Simulation summary

When CaCl2·6H2O (P321) is measured, the density is 1.68 g/cm³ (trigonal, 290 K). According to r2SCAN+rVV10, CaCl2·6H2O (P321) has an energy above hull of 0.0 meV/atom, a cohesive energy of 3.72 eV/atom and a density of 1.80 g/cm³.

At the r2SCAN+U level, AuV2O6 (C2/c, No. 15) shows a mean Bader charge (Au) of 1.13 e, a mean Bader charge (V) of 2.29 e and a mean Bader charge (O) of -0.95 e.

According to PET-OMAD-S (machine-learned potential), Au2In2Sn (P3m1, No. 156) has a lowest optical phonon at the zone centre (negative if imaginary) of 60.73 cm⁻¹.

At the r2SCAN+rVV10 level, C15H12AuNO2 (P-1, No. 2) shows a field gradient Vzz (N) of -1.14 ×10²¹ V/m², a quadrupole coupling size (N) of 0.561 MHz and a highest NQR line (N) of 0.517 MHz.

At the r²SCAN level, LaRh(BO3)2 (R-3, No. 148) shows a quadrupole coupling size (O) of 4.74 MHz and a highest NQR line (O) of 1.28 MHz.

At the HSE level, a S-on-Se substitution (next to 3 As) in Sn2As2Se5 (P-3m1, No. 164) (1 in every 20 substituted) shows a calculated gap between filled and empty levels of 0.360 eV.

In the lab, ZrSiO4 (I41/amd) shows a bulk modulus of 227 GPa (zircon). At the r2SCAN, Reuss's bound at 300 K level, ZrSiO4 (I41/amd, No. 141) shows a Reuss bulk modulus at 300 K by r2SCAN of 216.5 GPa.

According to PET-OMat-S (machine-learned potential), Au2In2PdSb (R3m, No. 160) (remark: without LO-TO splitting) has a highest zone-center phonon frequency of 152 cm-1.